Q: What does PET-OMat-S (machine-learned potential) give for ScCoAlGa (space group Cmc2<sub>1</sub>)?
A: The formation energy is -0.54 eV/atom.

Task: estimate the r2SCAN+U result for GaTi<sub>3</sub>O<sub>6</sub> (space group P6<sub>3</sub>/mcm).
Answer: formation energy -2.74 eV/atom

Task: estimate the PET-MAD-S 1.6 (machine-learned potential) result for Nb3AlN (space group Cmcm).
Answer: formation energy -0.79 eV/atom

Q: What does r²SCAN give for YSeS (space group Pmmm) (1 + 1 superlattice)?
A: The formation energy is -1.90 eV/atom.

Q: What does r2SCAN+rVV10 give for Tl4CrPu3S8 (space group R-3m)?
A: The formation energy is -1.31 eV/atom.

Q: What does rVV10 give for Mo<sub>2</sub>TaVSe<sub>8</sub> (space group Pmm2)?
A: The formation energy is -0.62 eV/atom.

Task: estimate the r2SCAN+rVV10 result for AgAu<sub>2</sub>BiO (space group P1).
Answer: formation energy -0.43 eV/atom

Q: What does r²SCAN give for Pd6AuAl2 (space group C2/m)?
A: The formation energy is -0.53 eV/atom.

Q: What does r²SCAN give for Gd<sub>7</sub>CoSc<sub>8</sub>O<sub>16</sub> (space group R-3m)?
A: The formation energy is -2.89 eV/atom.

Q: What does RPA@r2SCAN give for La2ScAlO6 (space group R-3)?
A: The formation energy is -3.71 eV/atom.

Task: estimate the GGA-PBEsol result for Ge<sub>2</sub>Si (space group P-62m).
Answer: formation energy 0.32 eV/atom

Task: estimate the r2SCAN+D4 result for BeZn3SSe3 (space group P3m1).
Answer: formation energy -0.88 eV/atom

Q: What does r2SCAN+U give for Cs2TlVOF5 (space group I4mm)?
A: The formation energy is -2.82 eV/atom.

Task: estimate the r²SCAN result for Ba2WAlO6 (space group Fm-3m).
Answer: formation energy -2.95 eV/atom

Q: What does r2SCAN+U give for Mn<sub>3</sub>SnO<sub>6</sub> (space group Pc)?
A: The formation energy is -1.95 eV/atom.

Task: estimate the r2SCAN+D3 result for AlH3 (space group R-3c).
Answer: formation energy -0.08 eV/atom
Experiment gives it a formation enthalpy of -0.0298 eV/atom (hexagonal, 298 K).